[r2SCAN] HfTi7C2N2 in Pmm2, orthorhombic, phosphorus substituting for carbon (site 2 of 2), 1-in-8 replacement: substitution energy E_sub = 0.56 eV
[HSE06] OsSeS in R3, rhombohedral: calculated band gap = 0.59 eV
[r2SCAN] MnTi2O6 in Pnnm: modulus of rigidity (G) = 123 GPa, E-modulus = 313 GPa
[r2SCAN] TaNb in Fd-3m, cubic: interband ε2 at 0.5 eV = 7.3, interband ε2 at 0.75 eV = 5.0, interband ε2 at 1 eV = 6.6, interband ε2 at 1.25 eV = 8.6, interband ε2 at 1.5 eV = 8.9, interband ε2 at 2 eV = 9.9
[r2SCAN] NiCu3 in Pnma, orthorhombic: incompressibility = 179 GPa
[r2SCAN and r2SCAN+rVV10] CuHgSI in Pna2_1, orthorhombic: ε(0) = 13.3
[r2SCAN] CeCr4Al8 in I4/mmm: average Bader volume of Ce = 21.1 Å3, average Bader volume of Cr = 16.5 Å3, average Bader volume of Al = 16.1 Å3
[r2SCAN+U+rVV10] CsLiFe2Cl8 in C2/m: mh* (∥ b) = 1.9 mₑ, hole eff. mass (5° from a) = 6.0 mₑ, mh* (5° from c*) = 44 mₑ
[DD-r2SCANH with spin-orbit coupling] Ba(IO3)2·H2O in C2/c, monoclinic: lowest direct band-to-band transition energy minus band gap in DD-r2SCANH = 0.08 eV
[r2SCAN with HSE06 band edges] CdGaON in Pca2_1, orthorhombic, carbon substituting for nitrogen (remark: further charges may be stable): luminescence band width at 300 K for capture of a hole by the defect with charge -1 = 0.37 eV
[r2SCAN+rVV10] CH3ClN4O4 in P2_1/c, monoclinic: H–N nearest-neighbor distance = 1.03 Å, C–H nearest-neighbor distance = 1.08 Å, minimum N–N interatomic distance = 1.28 Å, Cl–O nearest-neighbor distance = 1.44 Å
[r2SCAN] SnGeO4 in I41md, at 300 K: phonon frequency below which 50% of the heat is carried = 90 cm⁻¹, phonon frequency below which 90% of the heat is carried = 232 cm⁻¹